DFT results

r2SCAN predicts that Pt4Fe5 in I4/mmm has a total magnetic moment per atom of 1.87 μB/atom.